B2CoFeNi2 [Fmm2, #42] was studied in SevenNet-0 (machine-learned potential), where its cell volume V equals 211.7 Å³, its number of formula units Z equals 4 and its volume per atom equals 8.822 Å³. Mg2O3SZn2 [Cm, #8] was studied in DFT (r2SCAN), where its cell volume V (16 atoms) equals 218.1 Å³. CaCoLa2 [R-3m, #166] was studied in DFT (r2SCAN), where its cell volume V (hexagonal axes, 12 atoms) equals 416.8 Å³. Within DFT (r2SCAN), K3LiHg2F9 [P-3m1] is found to have a cell volume V of 233.7 Å³, a number of formula units Z of 1 and a volume per atom of 15.58 Å³. Within SCAN, Ti [Fm-3m, #225] is found to have a cell volume V (4 atoms) of 69.03 Å³ and a volume per atom of 17.26 Å³. Within PET-OMat-S (machine-learned potential), Ba2CaSe3 [P-3m1, #164] is found to have a cell volume V of 201.3 Å³, a number of formula units Z of 1 and a volume per atom of 33.55 Å³. Within WC, RuTaW4 [P-3m1, #164] is found to have a cell volume V of 94.65 Å³, a number of formula units Z of 1 and a volume per atom of 15.77 Å³. ZrNbSn2Te8 [Pm] was studied in rev-vdW-DF2, where its cell volume V (12 atoms) equals 372.2 Å³. Within PET-OMat-S (machine-learned potential), CrFeW [Imma, #74] is found to have a cell volume V (12 atoms) of 151.1 Å³. Within optPBE-vdW, stannite Cu2HgSnTe4 is found to have a cell volume V of 508.9 Å³ and a number of formula units Z of 2. MgZrPdCd [F-43m] was studied in PET-OMat-S (machine-learned potential), where its cell volume V equals 307.0 Å³ and its number of formula units Z equals 4. Ba2F8LuNa [Cm, #8] was studied in DFT (r2SCAN), where its cell volume V (Z = 2) equals 419.0 Å³. BNi2 [P6_3/mmc, #194] was studied in hybrid DFT (HSE06), where its cell volume V equals 54.54 Å³ and its number of formula units Z equals 2. Mg3O6W [Pa-3, #205] was studied in DFT (r2SCAN), where its cell volume V equals 946.4 Å³ and its number of atoms in the cell equals 80. As2La8S3Sb3 [C2/m, #12] was studied in DFT (PBEsol), where its cell volume V equals 929.7 Å³ and its number of formula units Z equals 2. AlCd [R-3m, #166] was studied in DFT (r2SCAN), where its cell volume V (hexagonal axes, 6 atoms) equals 116.3 Å³ and its volume per atom equals 19.39 Å³. Within PET-OMat-S (machine-learned potential), Co3IrMo12 [Fm-3, #202] is found to have a cell volume V (Z = 4) of 943.0 Å³. Within PET-OMat-S (machine-learned potential), Al3MoTi4 [I4/mmm, #139] is found to have a cell volume V of 257.3 Å³ and a number of atoms in the cell of 16. C2Hf4NZn [P6_3/mmc, #194] was studied in DFT (r2SCAN), where its cell volume V (Z = 2) equals 225.4 Å³. Within DFT (PBEsol), S8SiV4 [F-43m, #216] is found to have a cell volume V of 842.5 Å³ and a number of atoms in the cell of 52. Ag5Br4F [I4/mmm, #139] was studied in SevenNet-0 (machine-learned potential), where its cell volume V equals 496.6 Å³, its number of formula units Z equals 2 and its volume per atom equals 24.83 Å³. HfN3TiZr [Imm2, #44] was studied in DFT (PBEsol), where its cell volume V (Z = 2) equals 131.0 Å³ and its volume per atom equals 10.92 Å³. In2Al3As3Sb2 [R3m] was studied in DFT (PBEsol), where its cell volume V (hexagonal axes) equals 822.1 Å³, its number of atoms in the cell equals 30 and its volume per atom equals 27.40 Å³. TiGeSiO6 [P2] was studied in DFT (r2SCAN), where its cell volume V (Z = 1) equals 149.7 Å³ and its volume per atom equals 16.63 Å³. Cu12Li5Ni3 [R3m, #160] was studied in DFT (r2SCAN), where its cell volume V (hexagonal axes) equals 690.0 Å³ and its number of formula units Z equals 3. MoSi2-type CuZr2 was studied in rev-vdW-DF2, where its cell volume V (Z = 2) equals 114.7 Å³ and its volume per atom equals 19.11 Å³. Pt8Cu [I4/mmm] was studied in DFT (PBEsol), where its cell volume V (18 atoms) equals 264.0 Å³. Within optB88-vdW, AuC2Rb [P4_2/mmc, #131] is found to have a cell volume V of 212.6 Å³ and a number of atoms in the cell of 8. Within DFT (r2SCAN), NbPd5 [Cmmm, #65] is found to have a cell volume V (12 atoms) of 182.4 Å³ and a volume per atom of 15.20 Å³. Within DFT (r2SCAN), Mo8Ti [I4/mmm, #139] is found to have a cell volume V (Z = 2) of 281.4 Å³ and a volume per atom of 15.64 Å³. Within r2SCAN+rVV10, Mn3NZn antiperovskite is found to have a cell volume V (5 atoms) of 61.00 Å³. Cu3Ru [Pmmm, #47] was studied in DFT (LDA), where its cell volume V (Z = 1) equals 46.42 Å³.